Simulation summary

Within DFT-r2SCAN, Sc₂Ti₂O₇ (Fd3̄m) (remark: doubtful) is found to have an orientationally averaged effective hole mass (harmonic average) of 1.066 m_e.

NaCuClI (P3m1) was studied in DFT-r2SCAN (remark: doubtful), where its orientationally averaged effective hole mass (harmonic average) equals 0.721 m_e.